compound; theory; HSE06 lattice thermal conductivity in the a direction at 300 K from the phonon BTE [W m⁻¹ K⁻¹]; HSE06 phonon thermal conductivity in the b direction at 300 K from Boltzmann transport theory [W m⁻¹ K⁻¹]; component of the lattice thermal conductivity tensor along c at 300 K (DFT-HSE06, BTE) [W m⁻¹ K⁻¹]; Λ at κ_cum/κ_L = 0.5 (HSE06 phonon BTE, 300 K) [nm]; isotopically pure mean κ_L at 300 K (HSE06, BTE) [W m⁻¹ K⁻¹]; HSE06-BTE ratio of four-phonon to total scattering for heat-conducting modes at T = 300 K [%]
defect chalcopyrite zinc gallium telluride; HSE; 4.89; 4.89; 6.01; 95.0; 5.38; 8.8